First-principles data

B2 NdZn (111) contact to cubic CdF2 (111), lattice match 2 by r2SCAN+rVV10 with HSE06 band edges (remark: this method failed a lab check: a barrier's change between two metals on one substrate; 4f levels left out) => φBn 0.105 eV, φBp 5.12 eV
GaRuNbMg [F-43m, cubic] by r²SCAN => occupation n_4d per Nb atom 4.5, centroid of the occupied Nb 4d PDOS (E_VBM = 0) -2.16 eV, occupation n_4d per Ru atom 7.4, centroid of the occupied Ru 4d PDOS (E_VBM = 0) -2.36 eV, occupation n_4s per Ga atom 1.2, centroid of the occupied Ga 4s PDOS (E_VBM = 0) -7.33 eV